Compound, Space group, Case, Functional, Remark, Substitution energy [eV]
WAl4, "Cm, monoclinic", "Ge dopant on an Al site (site 2 of 7), 1/24 substitution", hybrid DFT (HSE06), -, 0.33
MgAg2GeS4, Pmn21, "Sb substituting for Ge, 1 in 4", DFT-PBEsol, -, 1.48
chalcopyrite ZnSiP2, I-42d, "Na substituting for Zn, 1 in 8", r2SCAN+D3(BJ), -, 2.01
Ca5Ir3O12, "P-62m, hexagonal", "Sr dopant on a Ca site (6-fold site), 1/10 substitution", mBEEF, doubtful: it includes the strain energy of another functional's geometry, 0.31
Ir3InB, "R-3m, rhombohedral", "Hg dopant on an In site, 1/7 substitution", DFT (r2SCAN), -, 1.48
Ba2Sr3InGa5, "P-6m2, hexagonal", "Zn dopant on a Ga site (3-fold site), 1/20 substitution", DFT (LDA), doubtful: it includes the strain energy of another functional's geometry, 0.80
Rb2CdPb, "Cmcm, orthorhombic", "Sb dopant on a Pb site, 1/8 substitution", PET-OMat-S (machine-learned potential), -, -0.63
La2CoPdC, "P4/mmm, tetragonal", "Zn dopant on a Pd site, 1/6 substitution", DFT (r2SCAN), -, 0.89
red lead (Pb3O4), -, "Zr dopant on a Pb site (6-fold site), 1/12 substitution", SevenNet-l3i5 (machine-learned potential), -, -6.91
A-type yttrium oxide, "P-3m1, trigonal", "Cd dopant on an Y site, 1/18 substitution", PET-OMat-S (machine-learned potential), -, 6.92
Y2CoS2Te2O14, P-1, "Lu substituting for Y, 1 in 4", DFT (r2SCAN), -, 0.34
chalcopyrite-type CuPN2, -, "Sc dopant on a Cu site, 1/8 substitution", DFT-PBEsol, doubtful, 0.04
stannite-type Cu2HgSnSe4, -, "Si dopant on a Cu site, 1/8 substitution", r2SCAN+SOC, doubtful: it includes the strain energy of another functional's geometry, 2.30
MgMo2Si2, P4/mbm, "W substituting for Mo, 1 in 12", DFT (LDA), doubtful: it includes the strain energy of another functional's geometry, 0.63
MgAg2AsS4, "I-4, tetragonal", "Cd dopant on an Ag site (site 2 of 2), 1/8 substitution", r2SCAN+SOC, -, -1.22
CsCl-type RuSi, Pm-3m, "Mn substituting for Ru, 1 in 16", DFT (r2SCAN), -, 0.77